First-principles data

## orthorhombic Ba2SiO4 (Pnma, No. 62)
DFT-r2SCAN results
unit cell volume: 448.0 Å³
number of formula units Z: 4